Simulation summary

formula, symmetry, functional, remark, result
Ni2PdS4, "Cmmm, orthorhombic", r2SCAN, -, unit cell volume 218.6 Å³; number of formula units Z 2
C11H11NO6, "P-1, triclinic", r2SCAN+rVV10, -, unit cell volume (58 atoms) 530.1 Å³; volume per atom 9.140 Å³
indium monotelluride, "Fm-3m, cubic", WC, -, cell volume (8 atoms) 237.7 Å³; volume per atom 29.72 Å³
TiRhCu, C2/c, PBEsol, -, unit cell volume 163.1 Å³; number of atoms in the cell 12
silver chloride, "P63mc, hexagonal", PET-OMat-S (machine-learned potential), -, volume of the conventional unit cell 110.6 Å³; number of atoms in the cell 4
Al4Si2SeS, "Aem2, orthorhombic", PET-OMAD-S (machine-learned potential), -, unit cell volume 718.3 Å³; number of formula units Z 4
Sb3GaAlN5, "R3m, rhombohedral", PET-OMat-S (machine-learned potential), -, volume of the conventional unit cell (hexagonal axes) 462.5 Å³; number of atoms in the cell 30
Fr2Mn2Br5Cl, "Amm2, orthorhombic", HSE06, not the ground state, unit-cell volume 697.6 Å³; number of formula units Z 2
trigonal selenium, -, PBE+D3(BJ), -, conventional cell volume (3 atoms) 72.55 Å³; volume per atom 24.18 Å³
C4H10ClF2N, P21/c, r2SCAN+rVV10, -, unit cell volume (72 atoms) 620.6 Å³; volume per atom 8.620 Å³
CsP5, Pmc21, r2SCAN+rVV10, -, volume of the conventional unit cell 641.0 Å³; number of formula units Z 4
ordered Mg0.5Cd0.5O, "P4/mmm, tetragonal", r2SCAN, -, cell volume V (4 atoms) 46.54 Å³
KGaTe2, "I-42d, tetragonal", r2SCAN, -, cell volume (Z = 4) 582.5 Å³
platinum disulfide, "P-3m1, trigonal", r2SCAN+rVV10, doubtful: it relaxed to a cell whose proportions differ from the given one's by over 8%, unit cell volume 56.12 Å³; number of formula units Z 1; volume per atom 18.71 Å³
MgAgZnSi, "F-43m, cubic", PBEsol, -, cell volume V (16 atoms) 262.9 Å³
YB2C2, P4/mbm, optB86b-vdW, -, conventional cell volume (Z = 2) 101.4 Å³
Si4Ge3Sn, Cm, GFN1-xTB (tight binding), -, unit cell volume 381.9 Å³; number of formula units Z 2
zinc-blende cadmium telluride, "F-43m, cubic", r2SCAN, -, conventional cell volume 279.6 Å³; number of atoms in the cell 8
Nd2MoTe4O14, "P-1, triclinic", r2SCAN, -, unit cell volume 677.5 Å³; number of formula units Z 2; volume per atom 16.13 Å³
Sc3Pd2Cu, P-3m1, HSE06, -, unit cell volume (Z = 2) 213.8 Å³
CaY2Si2, P4/mbm, r2SCAN, -, conventional cell volume 241.8 Å³; number of formula units Z 2
beryllium oxide, "P63/mmc, hexagonal", r2SCAN+rVV10, -, unit cell volume (4 atoms) 32.36 Å³
V6CN2, "P312, trigonal", BEEF-vdW, -, unit cell volume 95.94 Å³; number of atoms in the cell 9
Fe3Au, "P4/mmm, tetragonal", r2SCAN, -, unit cell volume 53.80 Å³; number of atoms in the cell 4
HfZr2TiTe8, P2/m, rVV10, -, cell volume 365.6 Å³; number of formula units Z 1; volume per atom 30.47 Å³
BaNi2Ge, "P63/mmc, hexagonal", r2SCAN, -, conventional cell volume 164.0 Å³; number of atoms in the cell 8
CaHgPb, "P63mc, hexagonal", r2SCAN+rVV10, -, unit cell volume (Z = 2) 163.9 Å³; volume per atom 27.31 Å³
Mg2TiSiN4, "Pm, monoclinic", HSE06, -, cell volume V 91.23 Å³; number of atoms in the cell 8; volume per atom 11.40 Å³
BaCu2S3, "Cmcm, orthorhombic", PBE, -, volume of the unit cell 511.7 Å³; number of formula units Z 4
Si5CGe4, "R3m, rhombohedral", MACE-MPA-0 (machine-learned potential), -, "unit-cell volume (hexagonal axes, 30 atoms) 586.8 Å³"
Nb6PdGa, "Pm-3, cubic", PBEsol, -, unit-cell volume 134.6 Å³; number of atoms in the cell 8
Rh2PdSi3, "P21/c, monoclinic", r2SCAN, -, conventional cell volume 337.9 Å³; number of formula units Z 4; volume per atom 14.08 Å³